At the r²SCAN + SOC level, holes in BaCdO<sub>7</sub>P<sub>2</sub> (space group P-1, triclinic) (remark: The holes are so heavy that they may hop rather than move in bands, which the calculation assumes) shows a thermoelectric power (TEP) at 900 K with doping of 1e+18 per cubic centimetre of 837 uV/K, a thermoelectric power (TEP) at 900 K with doping of 1e+19 per cubic centimetre of 639 uV/K, a thermoelectric power (TEP) at 900 K with doping of 1e+20 per cubic centimetre of 441 uV/K and a thermoelectric power (TEP) at 900 K with doping of 1e+21 per cubic centimetre of 243 uV/K.